DFT results

With PBEsol+SOC, we obtain for BaPt3Cu2 [P6/mmm] a ρa(300 K) of 34 micro-ohm cm and a c-axis resistivity at 300 K of 28 micro-ohm cm.
With r2SCAN, we obtain for TiNbC2 [P4/mmm] a ρa(300 K) of 18 micro-ohm cm and a c-axis resistivity at 300 K of 16 micro-ohm cm.
With r2SCAN, we obtain for ErNi₂P₂ [I4/mmm] a ρa(300 K) of 20 micro-ohm cm and a c-axis resistivity at 300 K of 13 micro-ohm cm.
Calculations on SrMg₂Ag [Cmcm] with r2SCAN yield a ρa(300 K) of 13 micro-ohm cm, an electrical resistivity along the b axis at 300 K of 25 micro-ohm cm and a c-axis resistivity at 300 K of 14 micro-ohm cm.
Calculations on Sc2Rh4InGa [P4/mmm] with r2SCAN yield a ρa(300 K) of 9.4 micro-ohm cm and a c-axis resistivity at 300 K of 8.8 micro-ohm cm.
Calculations on Mg2Ni3Al [R-3m] with r2SCAN yield a ρa(300 K) of 13 micro-ohm cm and a c-axis resistivity at 300 K of 5.6 micro-ohm cm.
With r2SCAN, we obtain for YZn3 [Pnma] a ρa(300 K) of 33 micro-ohm cm, an electrical resistivity along the b axis at 300 K of 30 micro-ohm cm and a c-axis resistivity at 300 K of 51 micro-ohm cm.
Calculations on ZrCuSi₂ [P4/nmm] with r2SCAN yield a ρa(300 K) of 19 micro-ohm cm and a c-axis resistivity at 300 K of 36 micro-ohm cm.
With r2SCAN, we obtain for SrMg2Cu2Ge2 [R-3m] a ρa(300 K) of 15 micro-ohm cm and a c-axis resistivity at 300 K of 35 micro-ohm cm.